Compound  Space group  Theory  Cell volume [Å³]  Number of formula units Z
Ga4As3Sb  Amm2  LDA  378.2  2